| Crystal | Space group | Functional | Result |
|---|---|---|---|
| Pb2CGe | P3m1 | GGA-PBE | volume of the unit cell (Z = 1) 102.8 Å³; volume per atom 25.71 Å³ |
| Ga4Al2P3N3 | Pm | GGA-PBEsol | volume of the conventional unit cell (Z = 1) 182.4 Å³; volume per atom 15.20 Å³ |
| A15 V3Au | Pm-3n | HSE | volume of the unit cell (Z = 2) 112.3 Å³; volume per atom 14.03 Å³ |
| CaBaHf2O6 | Amm2 | SevenNet-0 (machine-learned potential) | volume of the conventional unit cell 286.4 Å³; number of formula units Z 2 |
| ordered Sr0.75Ca0.25PdP | Pmm2 | MACE-MPA-0 (machine-learned potential) | unit cell volume 260.3 Å³; number of atoms in the cell 12 |
| Ba6Ru3O14 | P3 | r²SCAN | cell volume 412.8 Å³; number of atoms in the cell 23 |
| Mg2MnNi4Al | I4/mmm | r²SCAN | unit cell volume 203.0 Å³; number of atoms in the cell 16 |
| B2 ScAl | Pm-3m | PBE+D3 | unit cell volume 36.94 Å³; number of formula units Z 1; volume per atom 18.47 Å³ |
| Li2SiSe3 | Cmc2_1 | r²SCAN | cell volume V 551.5 Å³; number of formula units Z 4; volume per atom 22.98 Å³ |
| Lu2PtCoC2 | Pmmm | GGA-PBE | unit cell volume (Z = 1) 91.82 Å³; volume per atom 15.30 Å³ |
| ScZrSiGeAs2 | Pmm2 | PET-MAD-S 1.6 (machine-learned potential) | unit cell volume 112.5 Å³; number of atoms in the cell 6 |
| hexagonal close-packed iridium | - | GGA-PBEsol | cell volume V (2 atoms) 28.30 Å³; volume per atom 14.15 Å³ |
| fcc titanium | - | CHGNet 0.3.0 (machine-learned potential) | unit cell volume 69.74 Å³; number of atoms in the cell 4 |
| BeCu2SnS4 | I-42m | GGA-PBEsol | cell volume (Z = 2) 286.8 Å³; volume per atom 17.92 Å³ |
| KDyTe2 | R-3m | optB86b-vdW | unit cell volume (hexagonal axes) 417.7 Å³; number of atoms in the cell 12 |
| Rb2KNpCl6 | P21/c | r²SCAN+U | conventional cell volume 685.0 Å³; number of atoms in the cell 20 |